Calculated properties

LDA run on IrRh3 [Pm-3m] (remark: without LO-TO splitting) finished: maximum zone-center phonon frequency (no LO-TO splitting) = 246 1/cm
r²SCAN run on K3SiNO3F6 [P63/mmc] (remark: without LO-TO splitting) finished: maximum zone-center phonon frequency (no LO-TO splitting) = 1390 1/cm
HISS run on bismuth antimonide [R3m] (remark: without LO-TO splitting) finished: maximum zone-center phonon frequency (no LO-TO splitting) = 148 1/cm
PBEsol run on AuLiO2 [Cmcm] (remark: without LO-TO splitting) finished: maximum zone-center phonon frequency (no LO-TO splitting) = 598 1/cm
PBEsol run on cubic magnesium germanide (remark: without LO-TO splitting) finished: maximum zone-center phonon frequency (no LO-TO splitting) = 254 1/cm
r²SCAN run on PtBaSO6 [P312] (remark: without LO-TO splitting) finished: maximum zone-center phonon frequency (no LO-TO splitting) = 745 1/cm
MACE-MPA-0 (machine-learned potential) run on ZnIrFeHf [F-43m] (remark: without LO-TO splitting) finished: maximum zone-center phonon frequency (no LO-TO splitting) = 178 1/cm
r2SCAN+rVV10 run on ordered Sn0.25Ge0.75S [Pm], +2.4% (001) biaxial strain (remark: without LO-TO splitting) finished: maximum zone-center phonon frequency (no LO-TO splitting) = 332 1/cm
r2SCAN+U run on VTi2AlO6 [P1] (remark: without LO-TO splitting) finished: maximum zone-center phonon frequency (no LO-TO splitting) = 684 1/cm
r²SCAN run on Ir2ZrCa [P4/mmm] (remark: without LO-TO splitting) finished: maximum zone-center phonon frequency (no LO-TO splitting) = 257 1/cm
PET-OMat-S+D3(BJ) (machine-learned potential) run on Zn3MgSe2Te2 [P3m1], pressurized to 6 GPa (remark: without LO-TO splitting) finished: maximum zone-center phonon frequency (no LO-TO splitting) = 367 1/cm
SevenNet-l3i5 (machine-learned potential) run on SnHgAg2Se4 [I-42m] (remark: without LO-TO splitting) finished: maximum zone-center phonon frequency (no LO-TO splitting) = 202 1/cm
r²SCAN run on monoclinic Cu2SiS3 [Cc], +5.4% shear strain between [010] and [100] (remark: without LO-TO splitting) finished: maximum zone-center phonon frequency (no LO-TO splitting) = 558 1/cm
PBEsol run on Ni7Mn [Fm-3m], -0.75% (001) biaxial strain (remark: without LO-TO splitting) finished: maximum zone-center phonon frequency (no LO-TO splitting) = 316 1/cm
r2SCAN+U run on Fe-langasite NbFe3Ba3Si2O14 (remark: without LO-TO splitting) finished: maximum zone-center phonon frequency (no LO-TO splitting) = 987 1/cm
PBEsol run on In2GaAlSb3As [P1], +2% biaxial strain in the (001) plane, other dimensions held (remark: without LO-TO splitting) finished: maximum zone-center phonon frequency (no LO-TO splitting) = 306 1/cm
EAM (force field) run on AgPd2Mg [F-43m] (remark: without LO-TO splitting) finished: maximum zone-center phonon frequency (no LO-TO splitting) = 312 1/cm
vdW-DF-cx run on InZn2Ca [P4/mmm] (remark: without LO-TO splitting) finished: maximum zone-center phonon frequency (no LO-TO splitting) = 228 1/cm
PET-MAD-S 1.6 (machine-learned potential) run on CsIH6 [R-3m] (remark: without LO-TO splitting) finished: maximum zone-center phonon frequency (no LO-TO splitting) = 1540 1/cm
PET-MAD-S 1.6 (machine-learned potential) run on TaNb2VC4 [Pmmm] (remark: without LO-TO splitting) finished: maximum zone-center phonon frequency (no LO-TO splitting) = 675 1/cm
r²SCAN run on WThLi2N4 [Pc] (remark: without LO-TO splitting) finished: maximum zone-center phonon frequency (no LO-TO splitting) = 888 1/cm
PET-OMat-S (machine-learned potential) run on In5BNAs5 [Cm] (remark: without LO-TO splitting) finished: maximum zone-center phonon frequency (no LO-TO splitting) = 944 1/cm
r²SCAN run on InCu [P6/mmm] (remark: without LO-TO splitting) finished: maximum zone-center phonon frequency (no LO-TO splitting) = 214 1/cm
r²SCAN run on Cu2HgSnTeS3 [Cm] (remark: without LO-TO splitting) finished: maximum zone-center phonon frequency (no LO-TO splitting) = 322 1/cm